crystal; space group; system; theory; remark; result
Y3PtZn2; #164; -; DFT-HSE06; -; DOS near E_F (about ±0.2 eV) 0.468 states/eV per atom
Zr3Ni5Pd4; #12; -; DFT-r2SCAN; -; calculated energy band gap 0.00 eV
TaN(10-10) [P-6m2] grown on anti-Ruddlesden-Popper Ca4P2O(001); -; -; r2SCAN+rVV10; -; "shortest film–substrate distance 2.43 Å; potential step due to the interface dipole 2.78 eV"
Nb4Mn3Fe; Pmmm; neutral Nb-on-Mn antisite (site 1 of 2), 32-atom cell; BEEF-vdW; -; "DOS near E_F (about ±0.4 eV) 0.672 states/eV per atom; spin polarisation near the Fermi level 20.95 %; net spin magnetization integrated over the cell 1.772 μ_B; maximum site-projected spin moment 0.802 μ_B"
HfTa3Nb3C7; #160; at 7.5 GPa; DFT-r2SCAN; -; V/N 11.1 A^3/atom
Ti3CrAl2; Cmmm; -; DFT-r2SCAN; -; "CIELAB lightness 81; CIELAB red-green coordinate a* -1; b* coordinate in CIELAB colour space 2; C* value in CIELAB color space 2"
PbPdP2O7; #62; -; DFT-r2SCAN; -; "average Bader volume of Pb 21.9 Å^3; average Bader volume of Pd 15.9 Å^3; average Bader volume of P 2.8 Å^3; average Bader volume of O 15.1 Å^3"
Ba2Hf3O8; C2/m; Hf vacancy, site 4h at 0 0.26 0.5; r2SCAN with HSE06 band edges; further charges may be stable; "zero-phonon line for electron capture in charge state -3 3.31 eV; reorganisation energy λ for electron capture by a centre of charge -3 1.33 eV; average phonon energy for electron capture in charge state -3 45 meV; lower-bound Huang-Rhys factor for capture of an electron by the defect with charge -3 29.5; classical activation energy for non-radiative electron capture by a centre of charge -3 0.73 eV; luminescence band maximum for radiative capture of an electron by the defect with charge -3 1.97 eV"
GdAlCl6; C2; -; DFT-HSE06; -; calculated monolayer bandgap E_g 5.88 eV
Rb2Cu(CO3)2; #12; -; r2SCAN+U; -; magnetic moment 0.00 μ_B/atom
europous chloride (EuCl2); #62; (001) slab, Cl termination above Eu, Cl and Cl; r2SCAN+rVV10; -; site-projected magnetic moment of the outermost Eu atoms 6.87 μ_B
Cs2RbMn2Cl7; #139; -; r2SCAN+U+rVV10; -; ΔH_f -2.02 eV/atom
Sc2RhPt9; #123; -; DFT-r2SCAN; -; "relative change in magnetic moment per unit volumetric strain, (dM/M)/(dV/V) 2.55; modulus of hydrostatic compression 229 GPa"
Pd2Cu3; #123; -; DFT-r2SCAN; -; "interband contribution to ε_2 at 0.5 eV 27; interband contribution to ε_2 at 0.75 eV 34; interband contribution to ε_2 at 1 eV 37; interband contribution to ε_2 at 1.25 eV 31; interband contribution to ε_2 at 1.5 eV 27; interband contribution to ε_2 at 2 eV 17"
AmTl9Po6; #87; -; r2SCAN+rVV10; -; "Am-site μ_spin magnitude (incl. SOC) 6.26 μ_B; net spin moment with SOC 6.25 μB per formula unit"
NaY(PO4)F; C2/m; Cr on Y's site; DFT-HSE06; further charges may be stable; "(+1/0) thermodynamic transition level above the valence band edge 0.55 eV; donor ionization energy (+1/0) 6.97 eV; acceptor ionization energy (0/−1) 3.58 eV; (0/−1) thermodynamic transition level below the conduction band edge 3.94 eV; (−1/−2) thermodynamic transition level above the valence band edge 6.87 eV; (−1/−2) thermodynamic transition level below the conduction band edge 0.65 eV"